DFT results

Task: estimate the r2SCAN+U shifted to the HSE06 gap result for Mn3FeO8 (P6_3mc).
Answer: refractive index at 589 nm (across c) 2.89 and refractive index at 589 nm (along c) 2.56

Q: What does r2SCAN shifted to the HSE06 gap+SOC give for Hf2Ni2InBi (I-42d)?
A: The refractive index at 589 nm (across c) is 4.50 and the refractive index at 589 nm (along c) is 4.69.

Q: What does r2SCAN+U shifted to the HSE06 gap give for AmV(PO4)2 (C2/m)?
A: The refractive index at 589 nm (at 25° from b) is 1.81, the refractive index at 589 nm (at 48° from c) is 1.82 and the refractive index at 589 nm (at 44° from a) is 1.88.

Task: estimate the r2SCAN+U shifted to the HSE06 gap result for CsNiRhF6 (P312).
Answer: refractive index at 589 nm (across c) 1.55 and refractive index at 589 nm (along c) 1.52